DFT results

[DFT-LDA] TaTiGe (space group I4/mmm): density of states within about 0.2 eV of the Fermi level = 0.596 states/eV per atom